| Formula | Symmetry | Functional | Result |
|---|---|---|---|
| MnIr2Pt | P4/mmm, No. 123 | r2SCAN | largest spin magnetic moment in an atom-centered sphere 3.70 Bohr magnetons |
| NiTi2O5 | Cmcm, No. 63 | r2SCAN+U | largest spin magnetic moment in an atom-centered sphere 1.68 Bohr magnetons |
| HfTi2Bi | P4/mmm, No. 123 | r2SCAN | largest spin magnetic moment in an atom-centered sphere 1.06 Bohr magnetons; energy change from the most favourable altermagnetic order to the most favourable competing order -80 meV per magnetic atom |
| Na3Mg2IrO6 | C2/m, No. 12 | r2SCAN | largest spin magnetic moment in an atom-centered sphere 0.87 Bohr magnetons |
| Na2LaNpS4 | P2/m, No. 10 | r2SCAN | largest spin magnetic moment in an atom-centered sphere 3.67 Bohr magnetons |
| MnTiTeO6 | P-31c, No. 163 | r2SCAN+U | largest spin magnetic moment in an atom-centered sphere 4.35 Bohr magnetons; mean spin-splitting energy over the uppermost 1 eV of the occupied bands 0.011 eV; average spin splitting within 1 eV above the conduction band minimum 0.006 eV; energy change from the most favourable altermagnetic order to the most favourable competing order 0.0 meV per magnetic atom |
| CuSnSbO6 | P4_2nm, No. 102 | r2SCAN | largest spin magnetic moment in an atom-centered sphere 1.05 Bohr magnetons; energy change from the most favourable altermagnetic order to the most favourable competing order -53 meV per magnetic atom |
| Y2FeGe2 | C2/m, No. 12 | r2SCAN | largest spin magnetic moment in an atom-centered sphere 2.61 Bohr magnetons |